First-principles data

LaY7O12 (space group I212121) / r2SCAN shifted to the HSE06 gap / lowest photon energy with direct absorption coefficient α_dir ≥ 1 μm⁻¹ 5.53 eV / calculated onset–gap separation (E_onset − E_gap) 0.21 eV / lowest photon energy with direct absorption coefficient α_dir ≥ 10 μm⁻¹ 6.31 eV / α_direct at λ = 589 nm 0.00 per μm / ideal PCE at 0.5 μm absorber thickness (direct transitions only) 0.0 %
KAsIF3 (space group P-1) / r2SCAN shifted to the HSE06 gap / lowest photon energy with direct absorption coefficient α_dir ≥ 1 μm⁻¹ 4.60 eV / calculated onset–gap separation (E_onset − E_gap) 0.05 eV / lowest photon energy with direct absorption coefficient α_dir ≥ 10 μm⁻¹ 4.68 eV / α_direct at λ = 589 nm 0.00 per μm / ideal PCE at 0.5 μm absorber thickness (direct transitions only) 0.0 %
RbNaZn2Br6 (space group C2/c) / r2SCAN+rVV10 shifted to the HSE06 gap / lowest photon energy with direct absorption coefficient α_dir ≥ 1 μm⁻¹ 4.75 eV / calculated onset–gap separation (E_onset − E_gap) 0.07 eV / lowest photon energy with direct absorption coefficient α_dir ≥ 10 μm⁻¹ 5.50 eV / α_direct at λ = 589 nm 0.00 per μm / ideal PCE at 0.5 μm absorber thickness (direct transitions only) 0.0 %
C4H8AgBF4S2 (space group P-1) / r2SCAN+rVV10 shifted to the HSE06 gap / lowest photon energy with direct absorption coefficient α_dir ≥ 1 μm⁻¹ 4.06 eV / calculated onset–gap separation (E_onset − E_gap) 0.01 eV / lowest photon energy with direct absorption coefficient α_dir ≥ 10 μm⁻¹ 5.04 eV / α_direct at λ = 589 nm 0.00 per μm / ideal PCE at 0.5 μm absorber thickness (direct transitions only) 0.0 %
RbCuZnSe2 (space group Cmme) / r2SCAN+rVV10 shifted to the HSE06 gap / lowest photon energy with direct absorption coefficient α_dir ≥ 1 μm⁻¹ 3.34 eV / calculated onset–gap separation (E_onset − E_gap) 0.40 eV / lowest photon energy with direct absorption coefficient α_dir ≥ 10 μm⁻¹ 3.75 eV / α_direct at λ = 589 nm 0.00 per μm / ideal PCE at 0.5 μm absorber thickness (direct transitions only) 2.1 %
C8H20Cu3N2O14P4 (space group P-1) / r2SCAN+rVV10 shifted to the HSE06 gap / lowest photon energy with direct absorption coefficient α_dir ≥ 1 μm⁻¹ 4.11 eV / calculated onset–gap separation (E_onset − E_gap) 0.09 eV / lowest photon energy with direct absorption coefficient α_dir ≥ 10 μm⁻¹ 4.18 eV / α_direct at λ = 589 nm 0.00 per μm / ideal PCE at 0.5 μm absorber thickness (direct transitions only) 0.0 %
CaCrO2I (space group C2/m) / r2SCAN+U shifted to the HSE06 gap / lowest photon energy with direct absorption coefficient α_dir ≥ 1 μm⁻¹ 3.56 eV / calculated onset–gap separation (E_onset − E_gap) 0.07 eV / lowest photon energy with direct absorption coefficient α_dir ≥ 10 μm⁻¹ 3.86 eV / α_direct at λ = 589 nm 0.00 per μm / ideal PCE at 0.5 μm absorber thickness (direct transitions only) 1.0 %
C5H4INO (space group Pna2_1) / r2SCAN+rVV10 shifted to the HSE06 gap / lowest photon energy with direct absorption coefficient α_dir ≥ 1 μm⁻¹ 4.32 eV / calculated onset–gap separation (E_onset − E_gap) 0.03 eV / lowest photon energy with direct absorption coefficient α_dir ≥ 10 μm⁻¹ 4.33 eV / α_direct at λ = 589 nm 0.00 per μm / ideal PCE at 0.5 μm absorber thickness (direct transitions only) 0.0 %
SrCu(HF2)F4 (space group P-1) / r2SCAN shifted to the HSE06 gap / lowest photon energy with direct absorption coefficient α_dir ≥ 1 μm⁻¹ 4.04 eV / calculated onset–gap separation (E_onset − E_gap) 0.11 eV / lowest photon energy with direct absorption coefficient α_dir ≥ 10 μm⁻¹ 4.85 eV / α_direct at λ = 589 nm 0.00 per μm / ideal PCE at 0.5 μm absorber thickness (direct transitions only) 0.0 %
Ba5Si8O21 (space group C2/c) / r2SCAN shifted to the HSE06 gap / lowest photon energy with direct absorption coefficient α_dir ≥ 1 μm⁻¹ 6.92 eV / calculated onset–gap separation (E_onset − E_gap) 0.62 eV / lowest photon energy with direct absorption coefficient α_dir ≥ 10 μm⁻¹ 8.02 eV / α_direct at λ = 589 nm 0.00 per μm / ideal PCE at 0.5 μm absorber thickness (direct transitions only) 0.0 %
RbHgRhCl6 (space group P312) / r2SCAN+rVV10 shifted to the HSE06 gap / lowest photon energy with direct absorption coefficient α_dir ≥ 1 μm⁻¹ 3.68 eV / calculated onset–gap separation (E_onset − E_gap) 0.08 eV / lowest photon energy with direct absorption coefficient α_dir ≥ 10 μm⁻¹ 4.49 eV / α_direct at λ = 589 nm 0.00 per μm / ideal PCE at 0.5 μm absorber thickness (direct transitions only) 0.6 %
AcRe2O8Br (space group C2/m) / r2SCAN shifted to the HSE06 gap / lowest photon energy with direct absorption coefficient α_dir ≥ 1 μm⁻¹ 3.96 eV / calculated onset–gap separation (E_onset − E_gap) 0.11 eV / lowest photon energy with direct absorption coefficient α_dir ≥ 10 μm⁻¹ 4.18 eV / α_direct at λ = 589 nm 0.00 per μm / ideal PCE at 0.5 μm absorber thickness (direct transitions only) 0.0 %
Ba2Be2O(BO3)2 (space group P-6c2) / r2SCAN shifted to the HSE06 gap / lowest photon energy with direct absorption coefficient α_dir ≥ 1 μm⁻¹ 5.96 eV / calculated onset–gap separation (E_onset − E_gap) 0.39 eV / lowest photon energy with direct absorption coefficient α_dir ≥ 10 μm⁻¹ 6.82 eV / α_direct at λ = 589 nm 0.00 per μm / ideal PCE at 0.5 μm absorber thickness (direct transitions only) 0.0 %
La2O(CN2)2 (space group C2/c) / r2SCAN shifted to the HSE06 gap / lowest photon energy with direct absorption coefficient α_dir ≥ 1 μm⁻¹ 4.77 eV / calculated onset–gap separation (E_onset − E_gap) 0.23 eV / lowest photon energy with direct absorption coefficient α_dir ≥ 10 μm⁻¹ 5.09 eV / α_direct at λ = 589 nm 0.00 per μm / ideal PCE at 0.5 μm absorber thickness (direct transitions only) 0.0 %
Lu2Ge2O7 (space group P-1) / r2SCAN shifted to the HSE06 gap / lowest photon energy with direct absorption coefficient α_dir ≥ 1 μm⁻¹ 5.63 eV / calculated onset–gap separation (E_onset − E_gap) 0.17 eV / lowest photon energy with direct absorption coefficient α_dir ≥ 10 μm⁻¹ 6.52 eV / α_direct at λ = 589 nm 0.00 per μm / ideal PCE at 0.5 μm absorber thickness (direct transitions only) 0.0 %
C8H15NO2 (space group P-1) / r2SCAN+rVV10 shifted to the HSE06 gap / lowest photon energy with direct absorption coefficient α_dir ≥ 1 μm⁻¹ 6.90 eV / calculated onset–gap separation (E_onset − E_gap) 0.15 eV / lowest photon energy with direct absorption coefficient α_dir ≥ 10 μm⁻¹ 7.67 eV / α_direct at λ = 589 nm 0.00 per μm / ideal PCE at 0.5 μm absorber thickness (direct transitions only) 0.0 %
BiMnInO6 (space group P-31c) / r2SCAN+U shifted to the HSE06 gap / lowest photon energy with direct absorption coefficient α_dir ≥ 1 μm⁻¹ 2.97 eV / calculated onset–gap separation (E_onset − E_gap) 0.23 eV / lowest photon energy with direct absorption coefficient α_dir ≥ 10 μm⁻¹ 3.40 eV / α_direct at λ = 589 nm 0.00 per μm / ideal PCE at 0.5 μm absorber thickness (direct transitions only) 4.7 %
C26H38N6S2 (space group P-1) / r2SCAN+rVV10 shifted to the HSE06 gap / lowest photon energy with direct absorption coefficient α_dir ≥ 1 μm⁻¹ 4.68 eV / calculated onset–gap separation (E_onset − E_gap) 0.12 eV / lowest photon energy with direct absorption coefficient α_dir ≥ 10 μm⁻¹ 5.22 eV / α_direct at λ = 589 nm 0.00 per μm / ideal PCE at 0.5 μm absorber thickness (direct transitions only) 0.0 %
CsPtIO6 (space group P312) / r2SCAN shifted to the HSE06 gap / lowest photon energy with direct absorption coefficient α_dir ≥ 1 μm⁻¹ 3.90 eV / calculated onset–gap separation (E_onset − E_gap) 0.09 eV / lowest photon energy with direct absorption coefficient α_dir ≥ 10 μm⁻¹ 4.34 eV / α_direct at λ = 589 nm 0.00 per μm / ideal PCE at 0.5 μm absorber thickness (direct transitions only) 0.1 %
K2AgAuS2 (space group C2/m) / r2SCAN+rVV10 shifted to the HSE06 gap / lowest photon energy with direct absorption coefficient α_dir ≥ 1 μm⁻¹ 3.60 eV / calculated onset–gap separation (E_onset − E_gap) 0.54 eV / lowest photon energy with direct absorption coefficient α_dir ≥ 10 μm⁻¹ 3.79 eV / α_direct at λ = 589 nm 0.00 per μm / ideal PCE at 0.5 μm absorber thickness (direct transitions only) 0.8 %
BaMnP2O7 (space group P2_1/c) / r2SCAN+U shifted to the HSE06 gap / lowest photon energy with direct absorption coefficient α_dir ≥ 1 μm⁻¹ 6.28 eV / calculated onset–gap separation (E_onset − E_gap) 0.83 eV / lowest photon energy with direct absorption coefficient α_dir ≥ 10 μm⁻¹ 7.83 eV / α_direct at λ = 589 nm 0.00 per μm / ideal PCE at 0.5 μm absorber thickness (direct transitions only) 0.0 %
C3H7N3O5 (space group C2/c) / r2SCAN+rVV10 shifted to the HSE06 gap / lowest photon energy with direct absorption coefficient α_dir ≥ 1 μm⁻¹ 6.72 eV / calculated onset–gap separation (E_onset − E_gap) 0.01 eV / lowest photon energy with direct absorption coefficient α_dir ≥ 10 μm⁻¹ 6.97 eV / α_direct at λ = 589 nm 0.00 per μm / ideal PCE at 0.5 μm absorber thickness (direct transitions only) 0.0 %
KGe3TaO9 (space group P-6c2) / r2SCAN shifted to the HSE06 gap / lowest photon energy with direct absorption coefficient α_dir ≥ 1 μm⁻¹ 5.87 eV / calculated onset–gap separation (E_onset − E_gap) 0.31 eV / lowest photon energy with direct absorption coefficient α_dir ≥ 10 μm⁻¹ 6.31 eV / α_direct at λ = 589 nm 0.00 per μm / ideal PCE at 0.5 μm absorber thickness (direct transitions only) 0.0 %
CuSn(BO3)2 (space group P-1) / r2SCAN shifted to the HSE06 gap / lowest photon energy with direct absorption coefficient α_dir ≥ 1 μm⁻¹ 4.06 eV / calculated onset–gap separation (E_onset − E_gap) 0.05 eV / lowest photon energy with direct absorption coefficient α_dir ≥ 10 μm⁻¹ 4.97 eV / α_direct at λ = 589 nm 0.00 per μm / ideal PCE at 0.5 μm absorber thickness (direct transitions only) 0.0 %